DFT results

compound	symmetry	theory	result
Ti5Fe4Co	P4/mmm	r2SCAN+SOC	magnetic anisotropy energy density 0.045 MJ/m³; MAE 0.0072 meV per magnetic atom; magnetic polarization J (spin only) 0.10 T
TiV$_{2}$	No. 139	r2SCAN+SOC	magnetic anisotropy energy density 0.084 MJ/m³; MAE 0.012 meV per magnetic atom
CrRu$_{2}$Ir$_{5}$	No. 42	r2SCAN+SOC	magnetic anisotropy energy density 1.49 MJ/m³; MAE 1.0 meV per magnetic atom
FeNbN	P4/nmm	r2SCAN+SOC	magnetic anisotropy energy density -1.31 MJ/m³; MAE -0.27 meV per magnetic atom; magnetic polarization J (spin only) 0.77 T